First-principles data

- ZnMoTeO₆ (#18): r²SCAN rms displacement along one axis (O, 0 K) 6.2 pm, rms displacement along one axis (O, 300 K) 10.7 pm, rms displacement along one axis (Zn, 0 K) 4.4 pm, rms displacement along one axis (Zn, 300 K) 9.3 pm, rms displacement along one axis (Mo, 0 K) 3.7 pm, rms displacement along one axis (Mo, 300 K) 8.6 pm
- Cu₂AlBS₄ (#82): r²SCAN rms displacement along one axis (B, 0 K) 5.8 pm, rms displacement along one axis (B, 300 K) 8.0 pm, rms displacement along one axis (Al, 0 K) 5.0 pm, rms displacement along one axis (Al, 300 K) 8.1 pm, rms displacement along one axis (S, 0 K) 4.6 pm, rms displacement along one axis (S, 300 K) 7.7 pm
- ordered ZnSe₀.₂₅S₀.₇₅ (#215): r²SCAN rms displacement along one axis (S, 0 K) 4.9 pm, rms displacement along one axis (S, 300 K) 8.9 pm, rms displacement along one axis (Zn, 0 K) 4.7 pm, rms displacement along one axis (Zn, 300 K) 10.2 pm, rms displacement along one axis (Se, 0 K) 4.1 pm, rms displacement along one axis (Se, 300 K) 8.9 pm
- ordered CaSe₀.₅S₀.₅ (#166): r²SCAN rms displacement along one axis (S, 0 K) 5.3 pm, rms displacement along one axis (S, 300 K) 9.0 pm, rms displacement along one axis (Ca, 0 K) 5.1 pm, rms displacement along one axis (Ca, 300 K) 9.3 pm, rms displacement along one axis (Se, 0 K) 4.3 pm, rms displacement along one axis (Se, 300 K) 8.9 pm